Simulation summary

a-Sn14.9In9.2Ga8Zn6.1O61.8 was studied in r²SCAN+rVV10 (remark: a learned potential made the glass; this method failed its lab check; its conductivities tend to be low), where its vibrational thermal conductivity at 100 K in the Allen–Feldman model equals 0.440 W/m-K, its vibrational thermal conductivity at 150 K in the Allen–Feldman model equals 0.583 W/m-K, its vibrational thermal conductivity at 200 K in the Allen–Feldman model equals 0.682 W/m-K, its vibrational thermal conductivity at 250 K in the Allen–Feldman model equals 0.750 W/m-K, its vibrational thermal conductivity at 400 K in the Allen–Feldman model equals 0.858 W/m-K and its vibrational thermal conductivity at 500 K in the Allen–Feldman model equals 0.890 W/m-K.
CeTiO3Cl in C2/m was studied in HSE06 hybrid DFT, where its max. abs. magnetic moment per Ce atom (within atomic spheres) equals 0.92 μ_B.